compound; space group; measured; theory; result
cubic Y₄BS₃; No. 221; -; PBEsol; total magnetic moment per atom 0.00 μB per atom
trigonal ZnI₂; No. 164; ZnI2 (I41/acd): band gap 4.75 eV; HSE06+D3; theoretical band gap 2.93 eV
monoclinic Ba₃Ge₂Sb₄; No. 14; -; r²SCAN+rVV10; ΔE_f -0.80 eV/atom
orthorhombic Tl₂ScIO₈; No. 65; -; r²SCAN; m_e* 0.29 mₑ